Computed values

monoclinic Sc3InGa2N6 (Cm, #8); DFT-r2SCAN; cell volume: 262.6 Å³; number of formula units Z: 2
monoclinic VH4O2ICl (Cm, #8); DFT-PBEsol (remark: not the ground state); cell volume: 259.0 Å³; number of formula units Z: 2
monoclinic Cs2Cd2S3 (C2/m, #12); r2SCAN+rVV10; cell volume (14 atoms): 432.0 Å³
orthorhombic TaW2Mo (Immm, #71); r2SCAN+SOC; cell volume (Z = 2): 130.1 Å³
hexagonal Ti4InSnC2 (P-6m2, #187); DFT-r2SCAN; cell volume: 119.6 Å³; number of formula units Z: 1; volume per atom: 14.94 Å³
monoclinic KCr(C2O4)2·2H2O (C2/m, #12); r2SCAN+U; cell volume (40 atoms): 468.8 Å³
cubic Zr2TiV (Fm-3m, #225); DFT-r2SCAN; cell volume (Z = 4): 322.1 Å³
ZnS (Imm2); BLYP; cell volume: 86.38 Å³; number of formula units Z: 2; volume per atom: 21.60 Å³
KNaCu2Se2 (P-3m1); PET-OMAD-S (machine-learned potential); cell volume: 129.1 Å³; number of formula units Z: 1
monoclinic La3Ru2Zn4 (C2/m, #12); DFT-r2SCAN; cell volume (18 atoms): 397.7 Å³
hexagonal stannic oxide (SnO2) (P6222, #180); DFT-PBE; cell volume: 209.3 Å³; number of atoms in the cell: 9
PbFCl-type lanthanum fluoride sulfide; r2SCAN+D4; cell volume: 113.6 Å³; number of formula units Z: 2
trigonal ZnScNb2N5 (P3m1, #156); DFT-r2SCAN; cell volume: 746.5 Å³; number of formula units Z: 7
orthorhombic Hf3TiSi4 (Cmmm, #65); AM05; cell volume: 285.8 Å³; number of formula units Z: 2
rhombohedral ordered Hf0.5Ti0.5NiGe (R3m, #160); DFT-HSE06; cell volume (hexagonal axes): 280.3 Å³; number of atoms in the cell: 18; volume per atom: 15.57 Å³
tetragonal YVNO (P4/mmm, #123); DFT-PBEsol; cell volume (Z = 1): 47.68 Å³
LiSr2NTe (P4/mmm); PET-OMAD-S (machine-learned potential); cell volume (Z = 1): 114.4 Å³
cubic IrCd (Pm-3m, #221); DFT-r2SCAN; cell volume (Z = 1): 32.96 Å³; volume per atom: 16.48 Å³
triclinic C22H18 (P-1, #2); r2SCAN+rVV10; cell volume: 708.8 Å³; number of formula units Z: 2; volume per atom: 8.860 Å³
tetragonal BaBiO2I (I4mm, #107); AM05; cell volume: 245.6 Å³; number of formula units Z: 2
cubic rubidium tantalate (RbTaO3) (Fd-3m, #227); DFT-r2SCAN; cell volume: 1222 Å³; number of atoms in the cell: 80; volume per atom: 15.27 Å³
monoclinic HfTiVTa2C5 (Pm, #6); DFT-HSE06; cell volume: 213.2 Å³; number of atoms in the cell: 20
monoclinic V5O12 (P21/c, #14); r2SCAN+U; cell volume: 1000 Å³; number of formula units Z: 4
rhombohedral Ag4Sn2Se5 (R-3m, #166); DFT-r2SCAN; cell volume (hexagonal axes, Z = 3): 834.0 Å³
rhombohedral PaSc2 (R-3m, #166); DFT-r2SCAN; cell volume (hexagonal axes): 219.6 Å³; number of formula units Z: 3
rhombohedral Co3PO4F3 (R3, #146); DFT-PBE; cell volume (hexagonal axes, Z = 3): 492.0 Å³; volume per atom: 14.91 Å³
triclinic BaAg2SnTeS2Se (P1, #1); DFT-PBEsol; cell volume: 216.1 Å³; number of atoms in the cell: 8
rhombohedral BiSiTe3 (R-3, #148); r2SCAN+rVV10; cell volume (hexagonal axes, Z = 6): 1008 Å³; volume per atom: 33.61 Å³
sulvanite Cu3NbTe4 (P-43m, #215); r2SCAN+rVV10; cell volume (8 atoms): 205.9 Å³
W4Ti (R-3m); SCAN; cell volume (hexagonal axes, Z = 3): 231.3 Å³; volume per atom: 15.42 Å³
tetragonal WRh2Al (P4/mmm, #123); PET-MAD-S 1.6 (machine-learned potential); cell volume: 55.80 Å³; number of formula units Z: 1
orthorhombic AgPdSi2 (Cmcm, #63); PET-OMat-S (machine-learned potential); cell volume: 264.9 Å³; number of formula units Z: 4; volume per atom: 16.55 Å³